First-principles data

trigonal Nb<sub>2</sub>LuK<sub>3</sub>O<sub>8</sub> in P-3m1
functional: GGA-PBEsol
wavenumber of the lowest-lying optical phonon at the Brillouin zone centre (negative if imaginary): -27.20 1/cm
average ε<sub>∞</sub>: 3.326
orientationally averaged refractive index in the long-wavelength limit: 1.824
birefringence Δn (n<sub>e</sub> − n<sub>o</sub>): 0.030

orthorhombic AlTi<sub>3</sub>C in Cmcm
functional: r²SCAN
ρλ product along the least favorable axis: 39.1 ×10⁻¹⁶ Ω m²

monoclinic Ga<sub>4</sub>Zn<sub>7</sub>Y<sub>3</sub> in C2/m, boron interstitial (B<sub>i</sub>)
functional: r²SCAN
volume change on inserting one B atom: 13.2 Å3
change in total magnetization of the cell upon insertion of one B atom: 0.00 μ_B

orthorhombic Co<sub>2</sub>Mo in Cmcm
functional: r²SCAN
normalized volume derivative of the magnetic moment, (V/M)(dM/dV): 2.74
bulk modulus of elasticity: 193 GPa

monoclinic C<sub>5</sub>H<sub>4</sub>O<sub>2</sub>S<sub>3</sub> in P2<sub>1</sub>/c
functional: HSE
theoretical E<sub>g</sub> (direct): 2.57 eV
theoretical E<sub>g</sub> (with SOC): 2.57 eV

monoclinic VLaO<sub>4</sub> in P2<sub>1</sub>/c, oxygen vacancy (Vac<sub>O</sub>), atomic position 4e: 0.39, 0.22, 0.12
functional: r2SCAN with HSE06 band edges
remark: further charges may be stable
number of unpaired electrons in the +2 charge state: 0.00
number of unpaired electrons in the +1 charge state: 1

rock-salt BaO in Fm-3m, at 2 GPa
functional: MVS
theoretical E<sub>gap</sub>: 2.4 eV
observed: BaO (rocksalt, Fm-3m) at ambient pressure: band gap 4.0 eV

triclinic C<sub>15</sub>H<sub>13</sub>N<sub>5</sub>O in P-1
functional: r2SCAN+rVV10
occupation n_2p per N atom: 3.3
occupied N 2p band centre relative to the VBM: -4.40 eV

monoclinic TaNi<sub>2</sub>PO<sub>7</sub> in Cm
functional: HSE
remark: not the ground state
theoretical E<sub>gap</sub>: 4.6 eV

In4SnTe7 in Pmn21
functional: r2SCAN+rVV10
mean In Bader volume: 24.0 Å3
mean Sn Bader volume: 37.1 Å3
mean Te Bader volume: 44.7 Å3

NbPtPd4 in Cmmm, (100) surface, 3.9 Å film
functional: GGA-PBEsol
theoretical E<sub>gap</sub>: 0.0 eV

tetragonal Ti<sub>2</sub>C in I4<sub>1</sub>/amd, zinc-for-titanium substitution (Zn<sub>Ti</sub>), sublattice concentration 1/16
functional: rMS-RPBEl
remark: doubtful: it includes the strain energy of another functional's geometry
substitution energy: 2.5 eV

Sn<sub>6</sub>Mg<sub>5</sub>Ca, (010)-oriented film, thickness ≈ 14 Å, indexed as {110} in the underlying tetragonal cell, Zn substituted for the outermost Mg
functional: HSE
theoretical E<sub>gap</sub>: 0.0 eV

hexagonal Ga<sub>2</sub>CaP<sub>2</sub> in P6<sub>3</sub>/mmc, arsenic-for-phosphorus substitution (As<sub>P</sub>), optimal growth conditions for forming the defect
functional: r2SCAN with HSE06 band edges
formation energy with the Fermi level at midgap: 0.04 eV

Bi3InO6 in R-3
functional: r²SCAN
frequency of the strongest IR mode: 294 1/cm
I<sub>IR</sub> of the strongest band: 2750 km/mol
infrared intensity sum: 9258 km/mol
largest ω<sub>LO</sub> among the polar modes: 607 1/cm

orthorhombic SnInAgY in Pmmm
functional: r²SCAN
remark: metallic, and in good metals electrons carry most of the heat
Pugh's ratio B/G: 1.87
longitudinal sound velocity v<sub>L</sub>: 3.95 km/s
transverse elastic wave velocity v<sub>t</sub>: 2.21 km/s
Debye-averaged speed of sound: 2.46 km/s
θ<sub>D</sub>: 256 K
minimal lattice thermal conductivity (k<sub>min</sub>): 0.57 W/m·K